DFT results

[r2SCAN] NaSrAs (space group P-62m): crystallographic density Dx = 3.80 g/cm³, energy relative to competing phases = -74 meV/atom, E_coh = 2.98 eV/atom